Calculations on Pt6SiGe3 [C2/m] with r2SCAN meta-GGA yield a min. Ge–1NN distance of 2.552 Å and a maximum first-shell bond length around germanium of 2.625 Å.